DFT results

## C12H12I3N2Sb [P-1]
r²SCAN+rVV10 results
hole mass (at 22° from [10−1]): 2.2 m_e
hole mass (at 3° from [111]): 5.5 m_e
hole mass (at 11° from [01−1]): 12 m_e

## HgCdI₂ [R3m, no. 160]
r²SCAN+rVV10 results
hole mass (in the ab plane): 2.2 m_e
hole mass (along c): 0.78 m_e